Calculated properties

* MgGa2S4 in C2/c: r2SCAN0 E_form -1.16 eV per atom
* CaIrGaAl3 in No. 51: r²SCAN atomic volume 18.4 Å³/atom
* K2Te3 in No. 62, Sb atom occupying a Te lattice site (Sb_{Te}), site 4c at 0.38 0.25 0.19: r2SCAN+rVV10 with HSE06 band edges (remark: further charges may be stable) zero-phonon line (ZPL) for hole capture at q = -1 0.93 eV, reorganization energy for hole capture by the q = -1 defect 0.24 eV, mean phonon energy E_ph for capture of a hole by the -1 charge state 14 meV, lower bound on the HR factor for hole capture at charge -1 17.2, crossing-point barrier for nonradiative multiphonon hole capture by the center in charge state -1 0.50 eV, luminescence band maximum for radiative capture of a hole by the defect with charge -1 0.69 eV
* Na2InRhO4 in P2/m, Pb substituting for Na (site 1 of 2), 1 in 8: MACE-MPA-0+D3(BJ) (machine-learned potential) substitutional energy 2.72 eV
* Mg2CdZn2O5 in R-3m, +0.75% uniaxial strain along [1-100]: BEEF-vdW strain energy E_s 0.290 meV/atom, uniaxial stress σ (positive in tension) 1.349 GPa
* Li6Mg3Zn in No. 11: r²SCAN density of states at the Fermi energy 0.39 per eV per atom
* TiS in P-6m2, at 8 GPa: GW (G0W0@PBE) density of electronic states g(E) within roughly 0.2 eV on either side of the Fermi level 0.128 states/eV per atom
* CsMgInBr2Cl4 in No. 5: GGA-PBEsol average electron effective mass 0.71 mₑ
* Co10Ni2Pd4N3 in No. 139: r²SCAN atomic volume 11.1 Å³/atom
* Ba3LaO4 in No. 12: r²SCAN oxygen 2p occupation number per atom 5.1, E_F-referenced center of mass of the occupied O 2p partial DOS -4.33 eV
* AgIn2SbO6 in No. 146: HSE calculated direct gap E_g^dir 1.64 eV, calculated band gap including spin-orbit coupling 1.46 eV, calculated minimum direct band gap with spin-orbit coupling 1.54 eV
* YScPt4Al2 in P-6m2: r²SCAN interband contribution to ε_2 at 3 eV 12, interband contribution to ε_2 at 5 eV 8.1